DFT results

1. YNi2SiAs [Fmm2]: PBEsol+DMFT Sommerfeld coefficient 5.660 mJ/(mol K²)
2. MnFeGe2 [P4/mmm], on the lattice of MnFeSi2: PBEsol+DMFT Sommerfeld coefficient 12.240 mJ/(mol K²)
3. TiNbMoAl [P4mm]: PBEsol+DMFT Sommerfeld coefficient 4.340 mJ/(mol K²)
4. L12 PtPd3: PBEsol+DMFT Sommerfeld coefficient 16.964 mJ/(mol K²)
5. SrNiCu2 (11-20) surface [R-3m], t_film = 4.1 Å: PBEsol+DMFT Sommerfeld coefficient 8.884 mJ/(mol K²)
6. Co2NiGa3 (110) surface [P4/mmm], t_film = 5.9 Å: PBEsol+DMFT Sommerfeld coefficient 24.312 mJ/(mol K²)
7. Ta2Nb, (10-10) film, about 12 Å thick ({211} on the underlying cubic axes): PBEsol+DMFT Sommerfeld coefficient 11.100 mJ/(mol K²)
8. Ti2Fe2RhCuAl2 [P-4m2]: PBEsol+DMFT Sommerfeld coefficient 10.232 mJ/(mol K²)
9. molybdenum diphosphide (MoP2) [Fd-3m]: PBEsol+DMFT Sommerfeld coefficient 4.863 mJ/(mol K²)
10. TiCu2Ni2 [I4/mmm], same cell size and shape as TiCu2Al2: PBEsol+DMFT Sommerfeld coefficient 26.375 mJ/(mol K²)
11. Ir4Ni5 [I4/mmm]: PBEsol+DMFT Sommerfeld coefficient 47.007 mJ/(mol K²)
12. 1T-vanadium diselenide (VSe2): PBEsol+DMFT Sommerfeld coefficient 12.300 mJ/(mol K²)
13. VNbMoP3 [R3]: PBEsol+DMFT Sommerfeld coefficient 8.778 mJ/(mol K²)
14. CaRuAsF [P4/nmm]: PBEsol+DMFT Sommerfeld coefficient 2.560 mJ/(mol K²)
15. Nb3In [Pm-3n]: PBEsol+DMFT Sommerfeld coefficient 23.188 mJ/(mol K²)
16. Ni2PtPd [P4/mmm]: PBEsol+DMFT Sommerfeld coefficient 39.016 mJ/(mol K²)